Calculated properties

At the DFT-PBEsol level, ordered BaMnNiSb$_{0.5}$As$_{1.5}$ (C2) shows a mean bond length at the As site for 4-fold coordination of 2.381 Å and a mean bond length at the Sb site for 4-fold coordination of 2.544 Å.